Calculated properties

* GaAl2P3 in P3m1: LDA unit cell volume (6 atoms) 120.5 Å³
* Ni2La4O9 in P2/c, #13: r2SCAN+U unit cell volume 383.7 Å³, number of formula units Z 2
* HfSi in Fm-3m, #225: rMS-RPBEl unit cell volume 152.4 Å³, number of atoms in the cell 8
* InCaRbP2 in P-4m2, #115: PBEsol unit cell volume (Z = 1) 166.3 Å³
* CuPt2 in P63/mmc, #194: AM05 unit cell volume 83.30 Å³, number of formula units Z 2
* zircon-type CrPrO4: r2SCAN+U unit cell volume (Z = 4) 351.4 Å³
* PbCdB2O6 in R-3, #148: r2SCAN unit cell volume (hexagonal axes, 30 atoms) 339.0 Å³
* CdSb2 in I4122, #98: r2SCAN unit cell volume (Z = 4) 385.5 Å³
* AlScO3 perovskite: rigid-ion Morse (force field) unit cell volume (20 atoms) 189.9 Å³
* NbTaP2 in Imm2, #44: PBEsol unit cell volume 124.8 Å³, number of formula units Z 2
* In2MgS4 in P3m1, #156: r2SCAN+rVV10 unit cell volume 332.5 Å³, number of atoms in the cell 14
* Ni2RuW in I-4m2, #119: r2SCAN unit cell volume 100.5 Å³, number of formula units Z 2
* SnCa4Se2S3 in P4/nmm, #129: r2SCAN unit cell volume (20 atoms) 493.6 Å³
* Mg2GeSe4 in Fd-3m, #227: PET-MAD-S 1.6 (machine-learned potential) unit cell volume (Z = 8) 1290 Å³, volume per atom 23.03 Å³
* Pd3W in P63/mmc, #194: HSE06 unit cell volume 117.9 Å³, number of atoms in the cell 8
* CdNO3Br in Cc, #9: r2SCAN+rVV10 unit cell volume 424.1 Å³, number of atoms in the cell 24
* In3NaP2Se2 in P-4m2, #115: HSE06 unit cell volume 225.3 Å³, number of formula units Z 1
* GaLuO3 in C2/m, #12: MACE-MPA-0 (machine-learned potential) unit cell volume 261.7 Å³, number of atoms in the cell 20
* V3KO5 in P21, #4: r2SCAN+U unit cell volume 212.9 Å³, number of atoms in the cell 18
* SnIn2Ag5 in I4/mmm, #139: PBEsol unit cell volume 305.1 Å³, number of atoms in the cell 16
* CuYBaS3 in Cmcm, #63: r2SCAN unit cell volume 555.0 Å³, number of formula units Z 4
* Sn3Hf6C4 in P63/mmc, #194: r2SCAN unit cell volume 427.4 Å³, number of formula units Z 2, volume per atom 16.44 Å³
* MoTa5N6 in P-6, #174: PET-OMAD-S (machine-learned potential) unit cell volume (12 atoms) 133.5 Å³, volume per atom 11.12 Å³
* Ta3SiC in Cmcm, #63: r2SCAN unit cell volume (Z = 4) 283.0 Å³